Calculated properties

According to DFT-PBEsol, ZrSiC2 [P3m1] has a formation energy per atom of 0.00 eV atom⁻¹. At the PET-OMAD-S (machine-learned potential) level, cubic B₃N₄Sb [P4̄3m, No. 215] shows a formation energy per atom of 0.20 eV atom⁻¹. At the DFT-r2SCAN level, LaSmThAl6 [P6mm] shows a formation energy per atom of -0.51 eV atom⁻¹. According to r2SCAN+rVV10, monoclinic Bi₂BrI [C2/m, No. 12] has a formation energy per atom of -0.43 eV atom⁻¹. Measurements on BaTe (NaCl type (B1), Fm-3m) find a formation enthalpy of -266 kJ/mol (298 K). At the DFT-r2SCAN level, cubic BaTe (barium monotelluride) [F4̄3m, No. 216] shows a formation energy per atom of -1.79 eV atom⁻¹. According to r2SCAN+rVV10, orthorhombic GaSbO₄ (gallium antimonate) [Pnc2, No. 30] has a formation energy per atom of -1.85 eV atom⁻¹. At the DFT-PBEsol level, trigonal Al₂Ge₂Sr [P3̄m1, No. 164] shows a formation energy per atom of -0.42 eV atom⁻¹. According to DFT-r2SCAN, rhombohedral C₃VW₂ [R3̄m, No. 166] has a formation energy per atom of -0.27 eV atom⁻¹. According to DFT-r2SCAN, monoclinic As₃RbSi₃ [P2/m, No. 10] has a formation energy per atom of -0.32 eV atom⁻¹. According to DFT-r2SCAN, TlGaSiTe4 [I-4] has a formation energy per atom of -0.27 eV atom⁻¹. At the DFT-r2SCAN level, cubic Al₆O₁₂Sr₄Te [I4̄3m, No. 217] shows a formation energy per atom of -3.23 eV atom⁻¹. According to r2SCAN+U, cubic F₃MgMn [Pm3̄m, No. 221] has a formation energy per atom of -2.73 eV atom⁻¹.